{"compound": "sinoite (Si2ON2)", "method": "LAK", "calculated smallest valence-to-conduction band separation at the same k-point [eV]": 5.64}
{"compound": "C18H6F10", "space_group": "P-1", "method": "HSE", "calculated smallest valence-to-conduction band separation at the same k-point [eV]": 2.34, "calculated energy gap including spin-orbit interaction [eV]": 2.34}
{"compound": "MgAl2O4 spinel", "space_group": "Fd-3m", "method": "HSE", "calculated smallest valence-to-conduction band separation at the same k-point [eV]": 7.19}
{"compound": "CaLa2Cu2O6", "space_group": "I4/mmm", "method": "HSE", "calculated smallest valence-to-conduction band separation at the same k-point [eV]": 3.46}
{"compound": "Bi2Si3O9", "space_group": "P63/m", "method": "HSE", "calculated smallest valence-to-conduction band separation at the same k-point [eV]": 5.09, "calculated energy gap including spin-orbit interaction [eV]": 4.79}
{"compound": "NiGa2VO6", "space_group": "C2/c", "method": "r²SCAN+U", "calculated smallest valence-to-conduction band separation at the same k-point [eV]": 1.55}
{"compound": "KGaSe2", "space_group": "C2/c", "method": "r²SCAN+rVV10", "calculated smallest valence-to-conduction band separation at the same k-point [eV]": 2.96}
{"compound": "Na2Te2O5", "space_group": "C2/c", "method": "HSE", "calculated smallest valence-to-conduction band separation at the same k-point [eV]": 4.11, "calculated energy gap including spin-orbit interaction [eV]": 4.05, "calculated minimum direct band gap with spin-orbit coupling [eV]": 4.07}
{"compound": "C3H7NO", "space_group": "P-1", "method": "HSE", "calculated smallest valence-to-conduction band separation at the same k-point [eV]": 5.83, "calculated energy gap including spin-orbit interaction [eV]": 5.72}
{"compound": "Ag2TiTe3", "space_group": "P21/m", "method": "r²SCAN+rVV10", "calculated smallest valence-to-conduction band separation at the same k-point [eV]": 0.23, "calculated energy gap including spin-orbit interaction [eV]": 0.18}
{"compound": "PbHg2Cl6", "space_group": "P-1", "method": "HSE", "calculated smallest valence-to-conduction band separation at the same k-point [eV]": 3.86, "calculated energy gap including spin-orbit interaction [eV]": 3.44, "calculated minimum direct band gap with spin-orbit coupling [eV]": 3.75}
{"compound": "AuInMoS4", "space_group": "P21", "method": "r²SCAN+rVV10", "calculated smallest valence-to-conduction band separation at the same k-point [eV]": 0.63}